Calculated properties

Compound, Space group, Functional, Result
Ba8Ir4CuAu3, R3m, GGA-PBEsol, "volume of the unit cell (hexagonal axes, 48 atoms) 1728 Å³"
Al4CdZnSe8, "C2, No. 5", GGA-PBEsol, volume of the unit cell 683.9 Å³; number of atoms in the cell 28; volume per atom 24.42 Å³